Calculated properties

- monoclinic TlBiO₂ (thallium bismuth oxide) in Pm, no. 6: rev-vdW-DF2 energy relative to the most stable decomposition products 75 meV per atom